Calculations on Ge3As2Te6 in Cm, #8 with r²SCAN with spin-orbit coupling yield a VBM spin splitting (r2SCAN) of 71 meV, a r2SCAN spin splitting at the conduction band minimum of 96 meV, a CBM k-linear spin-splitting strength (r2SCAN+SOC) of 1.89 eV Å, a Rashba-like share of the spin pattern at the bottom of the conduction band (r2SCAN meta-GGA) of 50 % and a fraction of the CBM spin texture along a single axis (r2SCAN) of 100 %.